First-principles data

Q: What does DFT (r2SCAN) give for CdAu₄ (#87)?
A: The total magnetic moment is 0.00 μB per formula unit.

Q: What does optPBE-vdW give for Mn₅WSc₄ (#123) (remark: another spin order may be lower)?
A: The total magnetic moment is 5.1 μB per formula unit.

Q: What does DFT (r2SCAN) give for BaSr15Nb8O24N8 (Cm)?
A: The total magnetic moment is 0.00 μB per formula unit.

Q: What does r2SCAN+rVV10 give for NaHf5Ge5Sb5 (P4/nmm)?
A: The total magnetic moment is 0.00 μB per formula unit.

Q: What does DFT-PBE give for half-Heusler CoMnTe?
A: The total magnetic moment is 4.00 μB per formula unit.

Task: estimate the r2SCAN+rVV10 result for Ga₈Li₁₉C₄₈ (#156).
Answer: total magnetic moment 0.00 μB per formula unit

Q: What does DFT (r2SCAN) give for WNi3 (Pmmn)?
A: The total magnetic moment is 0.00 μB per formula unit.

Q: What does r2SCAN+rVV10 give for InMg₂LiTe₄ (#7)?
A: The total magnetic moment is 0.00 μB per formula unit.

Task: estimate the DFT (LDA) result for NiPdCo₄ (#187) (remark: another spin order may be lower).
Answer: total magnetic moment 7.87 μB per formula unit

Task: estimate the DFT (r2SCAN) result for elpasolite InNaCs₂F₆.
Answer: total magnetic moment 0.00 μB per formula unit

Task: estimate the DFT (r2SCAN) result for PdNi₃As₄ (#164).
Answer: total magnetic moment 0.00 μB per formula unit

Q: What does vdW-DF2 give for Ni₂ZnO₄ spinel?
A: The total magnetic moment is 2.00 μB per formula unit.

Q: What does r2SCAN+rVV10 give for CoPS₃ (#5) (remark: not the ground state; doubtful)?
A: The total magnetic moment is 0.00 μB per formula unit.

Q: What does r2SCAN+rVV10 give for ScBiTe₃ (#160)?
A: The total magnetic moment is 0.00 μB per formula unit.

Task: estimate the hybrid DFT (HSE06) result for Fe2Ti2O7 (C2/m).
Answer: total magnetic moment 0.00 μB per formula unit

Task: estimate the r2SCAN+rVV10 result for Ba6RhSb2 (P-62m).
Answer: total magnetic moment 0.00 μB per formula unit